Simulation summary

Task: estimate the r2SCAN+rVV10 result for Fe$_2$RbSe$_3$ (Cmcm).
Answer: mean Bader atomic volume of rubidium 28.2 Å3, mean Bader atomic volume of iron 12.7 Å3 and mean Bader atomic volume of selenium 34.0 Å3

Task: estimate the r²SCAN result for EuIr2P2 (europium iridium phosphide) (P3221).
Answer: 1D u$_{rms}$(Eu) at 298 K 0.084 angstrom, 1D u$_{rms}$(Ir) at 298 K 0.066 angstrom and 1D u$_{rms}$(P) at 298 K 0.070 angstrom

Task: estimate the r2SCAN-L result for NiRu$_5$ (P$\bar{6}$m2) (at 10 GPa).
Answer: DOS near E$_F$ (about ±0.2 eV) 0.960 states/eV per atom

Q: What does WC give for Hf$_2$MgN (C2/m)?
A: The calculated band gap is 0.00 eV.

Q: What does r2SCAN+U give for MnMgGe$_2$O$_6$ (C2/c)?
A: The c$_v$ at 298 K is 0.569 kJ/(kg K).

Q: What does PET-OMAD-S (machine-learned potential) give for GaB3Sb2As2 (Cm) (-2% uniaxial strain along [010])?
A: The ΔE vs. the undeformed cell is 3.112 meV/atom and the longitudinal stress in uniaxial tension (+) or compression (−) is -2.915 GPa.

Task: estimate the PET-OMat-S (machine-learned potential) result for AlIn$_4$AsSb$_4$ (R3m) (-1.5% biaxial strain in the (0001) plane, other dimensions held).
Answer: ΔE vs. the undeformed cell 4.783 meV/atom and average in-plane stress (tensile positive) -1.590 GPa

Task: estimate the PET-OMAD-S (machine-learned potential) result for Sb substituting for Si in ZrNi2Si2 (I4/mmm) (1 in 10).
Answer: energy of substitution 1.72 eV